Calculated properties

Crystal & Symmetry & Method & CIE 1976 lightness & a* value & Colour coordinate b* & C* (CIELAB color) \\
\hline
La4PtAl & P21/m & r2SCAN & 84 & -2 & 6 & 7 \\
Sr6Ag5 & Immm & r2SCAN & 74 & 4 & 3 & 5 \\
BaCu3S3 & Pm-3n & r2SCAN & 49 & -2 & -16 & 16 \\
W2RhIr2B5 & Imm2 & r2SCAN & 77 & 1 & 0.00 & 1 \\
LaPd4In2Sn & R-3m & r2SCAN & 76 & 5 & 10 & 11 \\
Ti2RhIr & Cmcm & r2SCAN & 77 & 2 & -2 & 3 \\
BaAuZn11 & C2/m & r2SCAN & 89 & 0.00 & 0.00 & 0.00 \\
CuNb3Se6 & P63/mcm & r2SCAN & 71 & -6 & 1 & 6 \\
Ca4Zn & I4/mmm & r2SCAN & 87 & -2 & 16 & 16 \\
Sc2WRu5B2 & P4/mbm & r2SCAN & 79 & -2 & 0.00 & 2 \\
HfZrZn6 & P-6m2 & r2SCAN & 77 & -1 & 3 & 3 \\
La3Pd2Zn2Si4 & Immm & r2SCAN & 73 & -2 & 2 & 3 \\
Zn4Ga4Al3 & P-1 & r2SCAN & 93 & -1 & -1 & 2 \\
Mg3Ag6Ga2 & C2/m & r2SCAN & 88 & 0.00 & -1 & 1 \\
SrSc4Al5 & P4/mmm & r2SCAN & 81 & -2 & 2 & 2 \\
Ag3ZnGa & C2/m & r2SCAN & 88 & -1 & 3 & 3 \\